DFT results

We ran rSCAN on Cd5S4Se (space group I4/mmm, #139) and found that its volume of the unit cell is 418.1 Å³ and its number of formula units Z is 2.
When rock-salt ZnO (space group Fm-3m) is calculated with SevenNet-0 (machine-learned potential), the cell volume V (8 atoms) is 81.46 Å³.
When In3Al3P5Sb (space group Cm, #8) is calculated with r2SCAN meta-GGA, the volume of the unit cell (Z = 2) is 585.5 Å³.
We ran DFT (PBEsol) on ordered Hg0.5Mg0.5Se (space group Pmc21, #26) and found that its cell volume V (8 atoms) is 219.6 Å³.
When Li5AsS4Br2 (space group Amm2, #38) is calculated with HSE06 hybrid DFT, the unit cell volume is 491.5 Å³, the number of formula units Z is 2 and the volume per atom is 20.48 Å³.
We ran vdW-DF-cx on BaPt3 (space group R-3m, #166) and found that its volume of the unit cell (hexagonal axes) is 287.6 Å³ and its number of atoms in the cell is 12.
When BaO (space group P63mc, #186) is calculated with DFT-LDA, the conventional cell volume (Z = 4) is 185.6 Å³.
We ran vdW-DF3-opt2 on AuHS (space group Aem2, #39) and found that its volume of the conventional unit cell (12 atoms) is 216.5 Å³.
When wurtzite CdSe (space group P63mc) is calculated with SevenNet-0+D3(BJ) (machine-learned potential), the cell volume V is 115.2 Å³ and the number of formula units Z is 2.
When Na2CoAlO4 (space group C2/m, #12) is calculated with PET-OMat-S+D3(BJ) (machine-learned potential), the unit cell volume is 150.1 Å³, the number of atoms in the cell is 16 and the volume per atom is 9.378 Å³.
We ran rev-vdW-DF2 on CaSiN2 (space group P-6m2, #187) and found that its unit-cell volume is 75.74 Å³, its number of atoms in the cell is 4 and its volume per atom is 18.94 Å³.
When Pd6AuZn2 (space group Fmmm, #69) is calculated with r2SCAN meta-GGA, the cell volume (Z = 4) is 534.2 Å³ and the volume per atom is 14.84 Å³.
We ran DFT (PBEsol) on ordered Hg0.4Mg0.6S0.8Se0.2 (space group R3m, #160) and found that its cell volume V (hexagonal axes, 30 atoms) is 730.5 Å³.
When ordered In0.25Ga0.25Al0.5N (space group P3m1, #156) is calculated with DFT (PBE), the cell volume (8 atoms) is 97.62 Å³.
When C8H6IN (space group P-1) is calculated with rVV10, the volume of the conventional unit cell is 379.3 Å³ and the number of formula units Z is 2.
We ran DFT (PBE) on VO2 (space group I4/mmm, #139) and found that its unit-cell volume (Z = 8) is 567.7 Å³.
When In3Ga2AsSb4 (space group R3m) is calculated with SOGGA, the unit cell volume (hexagonal axes) is 916.5 Å³, the number of atoms in the cell is 30 and the volume per atom is 30.55 Å³.
We ran DFT-LDA on CsNa3I4 (space group Pm-3m, #221) and found that its unit cell volume is 310.0 Å³, its number of formula units Z is 1 and its volume per atom is 38.75 Å³.
We ran PET-OMat-S+D3(BJ) (machine-learned potential) on Cd4ZnS5 (space group R3m) and found that its unit cell volume (hexagonal axes) is 720.2 Å³ and its number of formula units Z is 3.
We ran r2SCAN meta-GGA on ordered LiGa0.25Al0.75O2 (space group P1, #1) and found that its unit cell volume is 163.5 Å³ and its number of atoms in the cell is 16.
We ran r2SCAN meta-GGA on SrCu2RhN3 (space group Pm) and found that its unit cell volume (21 atoms) is 353.0 Å³ and its volume per atom is 16.81 Å³.
When Hg2BeTe3 (space group I4/mmm, #139) is calculated with HSE06 hybrid DFT, the unit-cell volume (Z = 2) is 305.3 Å³.
When Na3PdAs3 (space group C2/m, #12) is calculated with r2SCAN meta-GGA, the unit cell volume (Z = 4) is 591.4 Å³.
We ran rSCAN on SiGe5 (space group Imm2, #44) and found that its unit cell volume is 269.4 Å³ and its number of atoms in the cell is 12.
We ran DFT (PBEsol) on Pb2ZrTiO6 (space group Fm-3m) and found that its cell volume V is 522.1 Å³ and its number of atoms in the cell is 40.
When Zr4ZnSnC2 (space group P-6m2, #187) is calculated with DFT (PBEsol), the cell volume V is 136.9 Å³ and the number of formula units Z is 1.
We ran DFT (PBE) on alpha-WO3 (space group P4/nmm, #129) and found that its volume of the unit cell (Z = 2) is 114.6 Å³.
When TiO2 (space group P3221, #154) is calculated with WC, the unit cell volume is 176.8 Å³ and the number of atoms in the cell is 9.
We ran DFT (PBEsol) on Ru3Al2Si (space group P2/m, #10) and found that its conventional cell volume is 76.88 Å³, its number of formula units Z is 1 and its volume per atom is 12.81 Å³.
We ran HSE06+D3(BJ) on Au4H4SeS3 (space group Cm, #8) and found that its volume of the unit cell is 432.2 Å³ and its number of formula units Z is 2.
When HgSnS (space group P21/m, #11) is calculated with r2SCAN+rVV10, the conventional cell volume is 164.9 Å³ and the number of atoms in the cell is 6.
We ran r2SCAN meta-GGA on Li2Al2SeS3 (space group P1, #1) and found that its cell volume is 164.2 Å³ and its number of formula units Z is 1.